Computed values

| Crystal | Space group | System | Method | Result |
|---|---|---|---|---|
| Ca₂BiI | No. 166 | P2/m atomic arrangement with 50% mixed pairs | DFT-PBEsol | energy difference ΔE with respect to the R3̄m ordered configuration 0.000 meV atom⁻¹ |
| Ba3Sc4O9 | R-3 | -3% biaxial strain in the (0001) plane | DFT-r2SCAN | computed band gap 3.93 eV |